formula  symmetry  system  theory  remark  result
EuAgBi  P6_3/mmc  -  r2SCAN+rVV10  -  magnetic moment 2.33 Bohr magnetons per atom
CaBi2Se4  R-3m  -  r2SCAN+rVV10  -  calculated band gap E_g of an isolated single layer 1.66 eV
Sc3Ga5O12  Ia-3d  Zr at the Sc position, in the growth limit that most favours this defect  r2SCAN with HSE06 band edges  further charges may be stable  formation energy at the VBM for charge state +1 -3.35 eV; formation energy at the VBM for charge state 0 1.29 eV; formation energy at the VBM for charge state -1 7.46 eV
LiAlBr4  I-4  -  r2SCAN+rVV10 shifted to the HSE06 gap  -  static index of refraction (electronic only) 1.74; electronic dielectric constant 3.02; refractive index n (λ = 589 nm) 1.77; Δn(λ → ∞) 0.001; refractive-index anisotropy at 589 nm 0.001; Abbe's number 38
NbMoRuPt  F-43m  in the unit cell of NbMoRuNi  DFT-PBEsol  -  average nearest-neighbor distance ⟨d_NN⟩ 2.639 angstrom; mean distance d_avg of the 8 nearest atoms from the Pt site 2.639 angstrom
Na2SnBr4  Cmmm  neutral Br vacancy (4-fold site), 28-atom cell  r2SCAN+rVV10  -  calculated largest eigenvalue gap in the neighborhood of the Fermi level 1.500 eV; calculated E_LUMO − E_HOMO 0.659 eV
La2Rh6B  Fm-3m  -  DFT-r2SCAN  -  bulk modulus 164 GPa
ScRh2Sb  Fm-3m  -  DFT-r2SCAN  -  wavelength of the dip in reflectivity 540 nm; reflectance at the local minimum of the reflection spectrum 39 %